## Mo$_{5}$WSi$_{2}$ (P$\bar{4}$m2)
r2SCAN results
conventional cell volume: 116.9 Å³
number of formula units Z: 1

## 1T-platinum(IV) selenide (P$\bar{3}$m1)
r²SCAN+rVV10 results
unit cell volume (3 atoms): 63.48 Å³

## AgCu5 (P-62m)
PBEsol results
conventional cell volume (6 atoms): 73.68 Å³

## Li$_{4}$O (I4$_{1}$/amd)
r2SCAN results
cell volume V (20 atoms): 231.4 Å³
volume per atom: 11.57 Å³

## Sr5Se3STe (Cm)
PET-MAD-S 1.6 (machine-learned potential) results
unit cell volume: 629.0 Å³
number of formula units Z: 2
volume per atom: 31.45 Å³

## Cs$_{2}$NiBi$_{2}$ (Cmcm)
r2SCAN results
unit-cell volume: 797.3 Å³
number of formula units Z: 4
volume per atom: 39.87 Å³

## VNbO4 (Pmn21)
PBE results
remark: doubtful
volume of the unit cell: 135.4 Å³
number of formula units Z: 2

## CaIr$_{2}$O$_{6}$ (P$\bar{3}$1m)
MS-B86bl results
remark: doubtful
unit cell volume (Z = 1): 120.5 Å³
volume per atom: 13.39 Å³